Sr3GeO5 (P-43m, No. 215)
functional: DFT (r2SCAN)
energy separation between the two highest valence bands: 0.00 eV

Zn3TeSe2 (Cc, No. 9), native selenium interstitial
functional: r²SCAN+rVV10 with HSE06 band edges
photoluminescence linewidth at 300 K for recombination of a conduction-band electron with the defect in charge state +1: 0.25 eV

orthorhombic Sr2Ta2O7(010)/monoclinic As2Te3(001) interface
functional: r²SCAN+rVV10
ideal work of separation (W_sep): 0.34 J m-2
shortest film–substrate distance: 2.79 Å
dipole potential step across the interface: 0.35 eV

Cs2AgNbS4 (Fddd, No. 70)
functional: r²SCAN+rVV10
maximum phonon frequency: 442 1/cm
highest zone-center longitudinal optical phonon frequency: 440 1/cm
mean phonon frequency: 165 1/cm
θD (from mean phonon frequency): 316 K
maximum phonon gap width Δω_max: 146 1/cm
zero-point vibrational energy (ZPVE): 30.6 meV per atom

Ba2EuNbO6 (C2/c, No. 15)
functional: DFT (r2SCAN)
K/G: 2.88
vl: 5.49 km/s
transverse wave speed cT: 2.68 km/s
average speed of sound: 3.01 km/s
T_Debye: 359 K
lower limit of lattice thermal conductivity: 0.97 W/(m K)

amorphous Mg0.53Si0.47O1.24N0.15
functional: hybrid DFT (HSE06)
remark: a learned potential made the glass
calculated electronic gap counting tail states: 4.507 eV

SrAs2O6 (C2/c)
functional: r²SCAN shifted to the HSE06 gap
long-wavelength index of refraction: 1.78
ε∞: 3.17
RI at 589 nm: 1.80
static electronic birefringence: 0.062
birefringence value (Δn) at λ = 589 nm: 0.064
Abbe number Vd: 52

PtGaAl4(110) slab (I41/amd, No. 141), 4.2 Å thick film
functional: DFT-PBEsol
electronic DOS in a window of about ±0.2 eV centered on the Fermi energy: 0.381 states/eV per atom

ScInAlN3 (P3m1), -2.25% uniaxial strain along [1-100]
functional: DFT-PBEsol
lowest ω_opt(Γ) (< 0 if imaginary): 129.2 1/cm
Tr(κL)/3 at 300 K: 10.17 W/(m K)
phonon thermal conductivity κph in the plane normal to c at 300 K: 10.96 W/(m K)
κL,c(300 K): 8.600 W/(m K)
isotopically pure lattice thermal conductivity κ_pure at 300 K, averaged over x, y and z: 10.18 W/(m K)

Zr3Al2 (P42/mnm, No. 136)
functional: DFT (r2SCAN)
resistivity × MFP, worst axis: 24.1 ×10⁻¹⁶ Ω m²

LiYS2 (I41/amd), -0.8% biaxial strain in the (001) plane
functional: SevenNet-l3i5 (machine-learned potential)
volume per atom: 20.6 Å³ per atom

SrAl2O4 (C2, No. 5)
functional: DFT (r2SCAN)
remark: signs depend on the cell's orientation
52 component of the linear electro-optic tensor r: 0.41 pm/V
61 component of the linear electro-optic tensor r: 0.17 pm/V